First-principles data

## alpha-diboron trioxide (space group P3₁21)
r²SCAN results
total spin moment: 0.00 μB/formula unit

## Fe₂LiF₆ (space group C2)
r2SCAN+U results
total spin moment: 6.33 μB/formula unit

## Ir₄MnLa₂P₃ (space group P4̄m2)
r²SCAN results
total spin moment: 0.00 μB per formula unit

## SnRuSr₂O₆ (space group P4/mmm)
AM05 results
total spin moment: 0.00 μB/formula unit